LaAg8Al4 (I4/mmm); r²SCAN; elastic stiffness C11 171 GPa; elastic stiffness C12 68.3 GPa; elastic stiffness C13 58.0 GPa; elastic stiffness C33 161 GPa; elastic stiffness C44 17.6 GPa; elastic stiffness C66 29.6 GPa
B3 In1 O6 (Ibam); r²SCAN; elastic stiffness C11 200 GPa; elastic stiffness C12 92.1 GPa; elastic stiffness C13 97.0 GPa; elastic stiffness C22 340 GPa; elastic stiffness C23 139 GPa; elastic stiffness C33 321 GPa
Li6Ho(BO3)3 (P21/c); r²SCAN; elastic stiffness C46 7.9 GPa
As1 N1 (Cm); r2SCAN+rVV10; elastic stiffness C11 75.3 GPa; elastic stiffness C12 15.0 GPa; elastic stiffness C13 3.2 GPa; elastic stiffness C22 74.3 GPa; elastic stiffness C23 3.2 GPa; elastic stiffness C33 9.6 GPa
Li1 O4 Si1 Y1 (P21/c); r²SCAN; elastic stiffness C46 -8.0 GPa
NiB12H12 (C2/c); r2SCAN+rVV10 (remark: elastically unstable); elastic stiffness C11 161 GPa; elastic stiffness C12 2.1 GPa; elastic stiffness C13 3.4 GPa; elastic stiffness C22 18.7 GPa; elastic stiffness C23 5.3 GPa; elastic stiffness C33 16.7 GPa
Ca1 Fe1 O14 P4 V1 (P1); r2SCAN+U; elastic stiffness C44 57.5 GPa; elastic stiffness C55 55.7 GPa; elastic stiffness C66 24.7 GPa; elastic stiffness C14 -6.2 GPa; elastic stiffness C15 2.9 GPa; elastic stiffness C16 20.7 GPa
Co4Al13 (C2/m); r²SCAN; elastic stiffness C44 64.8 GPa; elastic stiffness C55 96.9 GPa; elastic stiffness C66 74.6 GPa; elastic stiffness C15 -17.8 GPa; elastic stiffness C25 9.5 GPa; elastic stiffness C35 30.4 GPa
Ag1 Ir4 La8 (C2/m); r²SCAN; elastic stiffness C46 1.1 GPa
Ag5 Cu2 F12 (C2/m); r²SCAN; elastic stiffness C46 4.9 GPa
F4 In1 Mn1 (P-1); r2SCAN+U; elastic stiffness C44 33.0 GPa; elastic stiffness C55 27.9 GPa; elastic stiffness C66 35.6 GPa; elastic stiffness C14 -11.0 GPa; elastic stiffness C15 10.0 GPa; elastic stiffness C16 22.2 GPa
Pd4Zn3Al (I4/mmm); r²SCAN; elastic stiffness C11 252 GPa; elastic stiffness C12 73.1 GPa; elastic stiffness C13 164 GPa; elastic stiffness C33 159 GPa; elastic stiffness C44 82.7 GPa; elastic stiffness C66 -0.7 GPa
As4 Fe1 Mn3 (P2/m); r²SCAN; elastic stiffness C46 -1.6 GPa
Ba1 O7 V2 Zn1 (P21/c); r²SCAN; elastic stiffness C11 111 GPa; elastic stiffness C12 55.7 GPa; elastic stiffness C13 13.0 GPa; elastic stiffness C22 118 GPa; elastic stiffness C23 36.1 GPa; elastic stiffness C33 71.0 GPa
N4 Np1 Y2 (Pbam); r²SCAN; elastic stiffness C11 341 GPa; elastic stiffness C12 112 GPa; elastic stiffness C13 84.0 GPa; elastic stiffness C22 236 GPa; elastic stiffness C23 136 GPa; elastic stiffness C33 333 GPa
La4SbAsSe2 (P2/m); r2SCAN+rVV10; elastic stiffness C46 23.3 GPa
C2 Hf8 N3 (C2/m); r²SCAN; elastic stiffness C46 -25.4 GPa
Ag1 Ba2 O4 (I4/mmm); r²SCAN; elastic stiffness C11 189 GPa; elastic stiffness C12 56.1 GPa; elastic stiffness C13 56.9 GPa; elastic stiffness C33 190 GPa; elastic stiffness C44 38.0 GPa; elastic stiffness C66 45.5 GPa
Cl2 F5 Sb1 (P-1); r2SCAN+rVV10; elastic stiffness C24 0.8 GPa; elastic stiffness C25 1.0 GPa; elastic stiffness C26 1.5 GPa; elastic stiffness C34 -3.7 GPa; elastic stiffness C35 2.2 GPa; elastic stiffness C36 -4.3 GPa
Al2 Ca6 Mg1 (Immm); r²SCAN; elastic stiffness C11 37.5 GPa; elastic stiffness C12 22.4 GPa; elastic stiffness C13 14.1 GPa; elastic stiffness C22 40.8 GPa; elastic stiffness C23 17.8 GPa; elastic stiffness C33 46.3 GPa
Ce1 Cu2 Na2 Te4 (C2/m); r2SCAN+rVV10; elastic stiffness C44 6.7 GPa; elastic stiffness C55 6.7 GPa; elastic stiffness C66 11.5 GPa; elastic stiffness C15 5.7 GPa; elastic stiffness C25 1.2 GPa; elastic stiffness C35 -0.2 GPa
Au1 Rb3 Sn4 (Pmmn); r²SCAN; elastic stiffness C11 23.3 GPa; elastic stiffness C12 9.3 GPa; elastic stiffness C13 7.8 GPa; elastic stiffness C22 20.4 GPa; elastic stiffness C23 7.9 GPa; elastic stiffness C33 62.7 GPa
Cu2 Ga1 Gd1 O7 Sr2 (Ima2); r²SCAN; elastic stiffness C11 186 GPa; elastic stiffness C12 78.0 GPa; elastic stiffness C13 72.0 GPa; elastic stiffness C22 233 GPa; elastic stiffness C23 87.0 GPa; elastic stiffness C33 258 GPa
Mg2 Pt9 Y1 (P4/mmm); r²SCAN; elastic stiffness C11 274 GPa; elastic stiffness C12 159 GPa; elastic stiffness C13 161 GPa; elastic stiffness C33 270 GPa; elastic stiffness C44 97.6 GPa; elastic stiffness C66 98.5 GPa
P4 Pa3 (I-43d); r²SCAN; elastic stiffness C11 222 GPa; elastic stiffness C12 89.5 GPa; elastic stiffness C44 65.4 GPa
TaMoC (C2/m); r²SCAN; elastic stiffness C11 466 GPa; elastic stiffness C12 185 GPa; elastic stiffness C13 185 GPa; elastic stiffness C22 525 GPa; elastic stiffness C23 113 GPa; elastic stiffness C33 489 GPa
Pt3CuZn2 (P4/mmm); r²SCAN; elastic stiffness C11 325 GPa; elastic stiffness C12 120 GPa; elastic stiffness C13 182 GPa; elastic stiffness C33 222 GPa; elastic stiffness C44 92.1 GPa; elastic stiffness C66 61.3 GPa
Ge1 Ni1 Rh4 Zn2 (P4/mmm); r²SCAN; elastic stiffness C11 351 GPa; elastic stiffness C12 126 GPa; elastic stiffness C13 166 GPa; elastic stiffness C33 305 GPa; elastic stiffness C44 111 GPa; elastic stiffness C66 64.8 GPa
Ge4 Pt1 Rh3 (Pm); r²SCAN; elastic stiffness C46 -1.6 GPa
Ga4 La2 Pt5 (Fmmm); r²SCAN; elastic stiffness C11 253 GPa; elastic stiffness C12 80.5 GPa; elastic stiffness C13 110 GPa; elastic stiffness C22 174 GPa; elastic stiffness C23 89.8 GPa; elastic stiffness C33 219 GPa
Ba2(H2PO3)2(C2O4) (C2/c); r2SCAN+rVV10; elastic stiffness C11 86.9 GPa; elastic stiffness C12 36.6 GPa; elastic stiffness C13 36.5 GPa; elastic stiffness C22 75.2 GPa; elastic stiffness C23 33.1 GPa; elastic stiffness C33 111 GPa
In1 Nb1 O4 (C2/m); r²SCAN; elastic stiffness C44 26.1 GPa; elastic stiffness C55 32.6 GPa; elastic stiffness C66 43.0 GPa; elastic stiffness C15 -1.5 GPa; elastic stiffness C25 -0.7 GPa; elastic stiffness C35 12.5 GPa